Calculated properties

rev-vdW-DF2 gives SnSSe (space group Pmc21) a unit cell volume of 296.6 Å³ and a number of formula units Z of 4.